Computed values

compound & symmetry & system & method & remark & phononic thermal conductivity κph parallel to the crystallographic b axis at room temperature from the BTE with a machine learning potential (MLP) [W/m-K] & κph ∥ c (300 K, BTE, ML potential) [W/m-K] \\
\hline
Fe4(PO4)3 & Cc & temperature: 300 & Boltzmann equation in PET-OMat, on a structure that the potential relaxed and DFT didn't & without scattering by spins & 1.59 & 2.14 \\